r2SCAN+rVV10 run on BaSr5Te6 in C2/m finished: convex hull distance ΔE_hull = 7 meV atom⁻¹, atomization energy per atom = 4.29 eV/atom, mass density = 4.88 g/cc, formation energy per atom including spin-orbit coupling = -2.038 eV/atom